When Pb$_5$TeO$_8$ (P2$_1$/c, #14) is calculated with HSE06, the theoretical bandgap energy is 3.18 eV.